First-principles data

Q: What does PBEsol give for CaO₈SrTi₄ (space group Amm2)?
A: The unit cell volume is 302.6 Å³, the number of formula units Z is 2 and the volume per atom is 10.81 Å³.

Task: estimate the r²SCAN result for Fe₂MnNTi₃ (space group Fd3̄m).
Answer: cell volume V (112 atoms) 1376 Å³

Task: estimate the MACE-MPA-0 (machine-learned potential) result for Al2SbAs (space group Pmn21).
Answer: volume of the conventional unit cell 210.4 Å³, number of formula units Z 2 and volume per atom 26.31 Å³

Task: estimate the r2SCAN+rVV10 result for macedonite (lead titanate).
Answer: unit cell volume 62.19 Å³, number of atoms in the cell 5 and volume per atom 12.44 Å³

Task: estimate the r²SCAN result for BaMg2Ag2 (space group I4/mmm).
Answer: cell volume V 265.7 Å³, number of formula units Z 2 and volume per atom 26.57 Å³

Q: What does r²SCAN give for CaCrMnP₂ (space group I4̄m2)?
A: The unit cell volume (10 atoms) is 176.2 Å³ and the volume per atom is 17.62 Å³.

Q: What does MS0 give for Heusler Co₂FeGe (space group Fm3̄m)?
A: The unit-cell volume is 184.2 Å³, the number of atoms in the cell is 16 and the volume per atom is 11.51 Å³.

Q: What does r2SCAN+rVV10 give for CdHg₂S₂Te (space group Cmc2₁)?
A: The volume of the unit cell is 677.3 Å³, the number of atoms in the cell is 24 and the volume per atom is 28.22 Å³.